DFT results

* Ca2CrN3 in P-1, at 600 K: r²SCAN median MFP of heat-carrying phonons 9.8 nm, median speed of heat-carrying phonons 3.8 km s⁻¹, median lifetime of the phonons responsible for heat conduction 2.3 ps
* ordered Mg0.5Hg0.5Se in P-4m2, temperature: 300: Boltzmann equation in PET-MAD, on a structure that the potential relaxed and DFT didn't proportion of lattice thermal conductivity due to interband phonon tunnelling at room temperature (Boltzmann transport, machine-learned interatomic potential) 6.00 %, fractional four-phonon scattering rate Γ4/Γ_tot of heat-carrying phonons at room temperature from the Boltzmann transport equation (BTE) using an ML interatomic potential 33.0 %, Λ50 at room temperature (phonon BTE, MLIP) 8.2 nm, κph(300 K) along a from Boltzmann transport with a machine-learned force field 1.67 W m-1 K-1, b-axis lattice thermal conductivity at room temperature (machine-learned interatomic potential, phonon BTE) 1.67 W m-1 K-1, lattice thermal conductivity κL in the c direction at room temperature from the phonon BTE with a machine learning interatomic potential 0.95 W m-1 K-1
* ZrGe0.75Si0.25O4 in I41/a, random solid solution: HSE calculated band gap including spin-orbit coupling 5.83 eV, calculated minimum direct energy gap 6.06 eV, calculated bandgap bowing coefficient b 0.14 eV
* Sr3W2O9 in R-3c: r²SCAN average volume per atom 13 Å3/atom